DFT results

Task: estimate the LDA result for C14 Be2Mo (space group P63/mmc).
Answer: conventional cell volume 120.3 Å³ and number of formula units Z 4

Task: estimate the PBEsol result for TiAuGeSi (space group #129).
Answer: conventional cell volume 126.5 Å³ and number of formula units Z 2

Q: What does r²SCAN+rVV10 give for Pb2AcUS6 (space group #146)?
A: The conventional cell volume (hexagonal axes, Z = 3) is 860.7 Å³.

Q: What does PBEsol+SOC give for rocksalt TlBr (space group #225)?
A: The conventional cell volume (8 atoms) is 279.9 Å³ and the volume per atom is 34.99 Å³.

Task: estimate the PBEsol result for Cr2FeAl (space group #216) (remark: doubtful).
Answer: conventional cell volume (Z = 4) 183.7 Å³

Task: estimate the r2SCAN result for Ca4CmO(BO3)3 (space group #8).
Answer: conventional cell volume (36 atoms) 456.1 Å³

Q: What does r2SCAN give for HfWSi4 (space group #65)?
A: The conventional cell volume is 175.1 Å³ and the number of formula units Z is 2.

Task: estimate the r²SCAN+rVV10 result for CsAgThS3 (space group #63).
Answer: conventional cell volume 680.4 Å³ and number of atoms in the cell 24

Q: What does HSE06 give for Pb2C (space group #225)?
A: The conventional cell volume (Z = 4) is 278.8 Å³.

Task: estimate the r²SCAN+U+rVV10 result for Ni6V2W2O17 (space group #155).
Answer: conventional cell volume (hexagonal axes) 928.3 Å³, number of formula units Z 3 and volume per atom 11.46 Å³

Q: What does PET-OMat-S (machine-learned potential) give for SrCuSn2 (space group #63)?
A: The conventional cell volume (16 atoms) is 417.5 Å³.

Task: estimate the HSE06 result for BaGe (space group #2).
Answer: conventional cell volume (8 atoms) 250.0 Å³

Task: estimate the r2SCAN result for MgGaAlSe2Te2 (space group #5).
Answer: conventional cell volume 407.0 Å³, number of atoms in the cell 14 and volume per atom 29.07 Å³

Q: What does PET-OMat-S (machine-learned potential) give for BaYCuSe3 (space group #63)?
A: The conventional cell volume (24 atoms) is 630.4 Å³.

Q: What does PBEsol give for KAlSi (space group #187) (remark: doubtful: two programs disagree under PBEsol)?
A: The conventional cell volume (Z = 1) is 83.76 Å³.

Q: What does PET-OMat-S (machine-learned potential) give for ordered GeS1.25Te0.25Se0.5 (space group #8)?
A: The conventional cell volume (24 atoms) is 531.3 Å³.

Q: What does SevenNet-l3i5 (machine-learned potential) give for Pd2Ni2GeSi3 (space group Pm)?
A: The conventional cell volume is 112.5 Å³ and the number of formula units Z is 1.

Q: What does MACE-MPA-0 (machine-learned potential) give for MgHg2Zn2Se5 (space group I-4m2)?
A: The conventional cell volume is 543.4 Å³ and the number of atoms in the cell is 20.

Task: estimate the LDA result for AuCo5Sn6 (space group #164) (remark: doubtful).
Answer: conventional cell volume 202.3 Å³ and number of atoms in the cell 12

Task: estimate the PBEsol result for TaSiGe2 (space group R3m).
Answer: conventional cell volume (hexagonal axes) 270.7 Å³ and number of atoms in the cell 12

Task: estimate the r²SCAN+U result for inverse trirutile V2WO6.
Answer: conventional cell volume (18 atoms) 191.9 Å³

Q: What does r2SCAN give for Mg4Zr4Pd7Pt (space group #8)?
A: The conventional cell volume is 571.7 Å³, the number of atoms in the cell is 32 and the volume per atom is 17.87 Å³.

Task: estimate the r²SCAN+U result for Li2NiTeO6 (space group #43).
Answer: conventional cell volume (80 atoms) 820.8 Å³

Q: What does M06-SX give for MgRuIrSn (space group #216)?
A: The conventional cell volume is 247.6 Å³ and the number of atoms in the cell is 16.